DFT results

crystal & space group & case & functional & remark & result \\
\hline
RhPt3B2 & Pm & - & r2SCAN meta-GGA & - & shear modulus 46.5 GPa; Young modulus 131 GPa; Poisson's ratio 0.41; volumetric mass density 15.4 g cm⁻³; bulk modulus (K) 247 GPa; universal anisotropy 2.3 \\
NbMoN & P4/nmm & (110) surface, 8.7 Å film & optB88-vdW & - & density of states within about 0.2 eV of the Fermi energy 0.492 states/eV per atom \\
TlAg2InCl6 & R3 & - & r2SCAN+rVV10 & - & volume 25.9 Å3/atom \\
VTe2 & P-6m2 & no spin & optPBE-vdW & - & density of states within about 0.2 eV of the Fermi energy 1.263 states/eV per atom; energy relative to the ferromagnetically initialized configuration 95.20 meV per V atom \\
B$_6$Sb & R$\bar{3}$m & - & r2SCAN meta-GGA & - & formation enthalpy 0.00 eV/atom \\
RuAsTe & P2$_1$/c & - & HSE06 hybrid DFT & - & lowest zone-center optical phonon frequency (negative if imaginary) 103.6 cm⁻¹ \\
BaAg$_2$GaGe & I$\bar{4}$m2 & - & r2SCAN meta-GGA & - & volume 23.9 Å3/atom \\
Bi$_2$O$_2$S & P$\bar{3}$m1 & - & AM05 & - & lowest zone-center optical phonon frequency (negative if imaginary) 70.49 cm⁻¹ \\
HfI4 & C2/c & Sc on Hf's site & r2SCAN+rVV10 with HSE06 band edges & further charges may be stable & number of unpaired spins in charge state 0 1; number of unpaired spins in charge state -1 0.00 \\
Fe2CoGa & F-43m & - & BEEF-vdW, with its ensemble's spread & - & formation enthalpy -0.13 eV/atom \\
Ca$_4$Ir & I4$_1$/amd & (001)-oriented surface, 8.1 Å film & r2SCAN meta-GGA & - & density of states within about 0.4 eV of the Fermi energy 0.645 states/eV per atom \\
Ta-Ni glass (22 at.% Ni, balance Ta) & - & - & r2SCAN meta-GGA & a learned potential made the glass; some cells are partly ordered & harmonic specific heat at 500 K 0.160 J g⁻¹ K⁻¹; harmonic specific heat at 600 K 0.160 J g⁻¹ K⁻¹ \\
MgGe(PO4)2 & C2/m & (001) surface, ending in half a plane of Ge over O & r2SCAN meta-GGA & - & γ$_{surf}$ 1.09 J/m2 \\
SiO$_2$ glass & - & Os$_{Si}$ defect, mean over sites & r2SCAN meta-GGA & the same calculation in HSE06 failed its lab check; a learned potential made the glass & ε(2+/+) − E$_v$ -0.07 eV; ε(+/0) − E$_v$ 1.98 eV; ε(0/-) − E$_v$ 3.72 eV; ε(-/2-) − E$_v$ 6.15 eV \\
Sc$_2$Ir$_6$C & Fm$\bar{3}$m & - & r2SCAN meta-GGA & - & bulk modulus B 280 GPa \\
Co$_4$SnSb$_{12}$ & Im$\bar{3}$ & (211)-oriented surface, a half layer of Sb termination above Co$_2$SnSb$_2$ and, on the other side, a half layer of Sb termination above Sb & r2SCAN meta-GGA & - & γ$_{avg}$ 0.78 J/m2; azimuthally averaged mean surface stress (tensile > 0) 0.8 N/m \\